DFT results

Ca2CdP2 (Cmc21), start: r²SCAN, carriers: electrons by G₀W₀@r2SCAN, with spin-orbit coupling where it matters, at 300 K -> G0W0 electron density-of-states effective mass 0.20 mₑ
KNbSe2 (Cm, No. 8) by G₀W₀@r2SCAN, with spin-orbit coupling where it matters, at 300 K -> G0W0 electron density-of-states effective mass 5.63 mₑ